| composition | Sommerfeld coefficient [mJ/(mol K²)], measured |
|---|---|
| UIr3B2 | 64.2 |
| URu2Si2 (I4/mmm, ThCr2Si2 type) | 180 |
| Ga | 0.63 |
| LaNiCu4 (polycrystal) | 10.08 |